Computed values

monoclinic BaBiF7Zn (P2_1/c); r²SCAN; electron effective mass me* at 3° from a 1.3 m_0; electron effective mass along b 2.8 m_0; me* at 3° from the ab-plane normal 7.0 m_0
SrSiN2 (Cmce); r²SCAN; electron effective mass along b 0.57 m_0; c-axis electron effective mass 0.72 m_0; effective electron mass in the a direction 0.89 m_0